Task: estimate the r²SCANh result for NiO (nickel monoxide) [Fm-3m].
Answer: elastic tensor component C33 412 GPa, elastic tensor component C44 92.4 GPa and elastic tensor component C66 92.4 GPa
In the lab, it shows a C44 of 105 GPa (NaCl-type, 296 K).

Task: estimate the r2SCAN result for LiNiCr4Se8 [F-43m].
Answer: Bader volume averaged over Li sites 3.5 Å^3, Bader volume averaged over Ni sites 14.7 Å^3, Bader volume averaged over Cr sites 10.6 Å^3 and Bader volume averaged over Se sites 27.9 Å^3

Q: What does r²SCAN + spin-orbit coupling give for n-type conduction in Rb2PtCl6 (rubidium hexachloroplatinate(IV)) [Fm-3m]?
A: The 300 K Seebeck coefficient when doped to 1e+18 carriers per cubic centimeter is -547 uV/K, the 300 K Seebeck coefficient when doped to 1e+19 carriers per cubic centimeter is -350 uV/K, the 300 K Seebeck coefficient when doped to 1e+20 carriers per cubic centimeter is -166 uV/K and the 300 K Seebeck coefficient when doped to 1e+21 carriers per cubic centimeter is -46 uV/K.

Task: estimate the r2SCAN result for CuZn4 [I4/m].
Answer: shear modulus 29.2 GPa, elastic modulus (E) 80.4 GPa, Poisson's ratio σ 0.38, calculated density 8.12 g/cm³, bulk modulus (K) 108 GPa and elastic anisotropy index Aᵁ 0.32

Task: estimate the r2SCAN result for Co2La2O3S2 [I4/mmm].
Answer: compression modulus 98 GPa

Q: What does r2SCAN give for delafossite CuGaO2 [R-3m]?
A: The electronic contribution to the dielectric constant from r2SCAN is 5.46.

Q: What does r2SCAN give for TaN (tantalum mononitride) [P63/mmc] (remark: doubtful)?
A: The calculated density is 15.20 g/cm³ and the average nearest-neighbor distance ⟨d_NN⟩ is 2.213 Å.
In experiments on TaN (hexagonal), the density is 13.7 g/cm³ (298 K).

Task: estimate the PBEsol result for F2O3Sr4 [C2/m] (remark: without LO-TO splitting).
Answer: ω_max(Γ) 405 cm⁻¹

Q: What does r²SCAN+rVV10 give for a CuZn(110) contact to 1L WSe2?
A: The interlayer distance is 2.68 Å, the work function Φ of the contact is 4.80 eV and the vacuum-level shift ΔE_vac upon sheet adsorption is -0.650 eV.

Q: What does PBEsol give for a neutral Mn-on-Fe antisite (next to 3 Co, 6 Fe and 3 Mn) in MnFe4Co [P3m1] (54-atom cell, from the pure elements)?
A: The E_f is -0.09 eV.

Task: estimate the r2SCAN result for AlBaPd2 [R-3m].
Answer: Ba 5p electron count per atom (filled states) 6.0, mean energy of the filled barium 5p states measured from the Fermi level -13.80 eV, Pd 4d electron count per atom (filled states) 9.5, mean energy of the filled palladium 4d states measured from the Fermi level -3.13 eV, Al 3p electron count per atom (filled states) 2.2 and mean energy of the filled aluminum 3p states measured from the Fermi level -2.75 eV

Q: What does r²SCAN+U give for InW2O2F6 [Cm]?
A: The V/N is 15.1 Å^3/atom.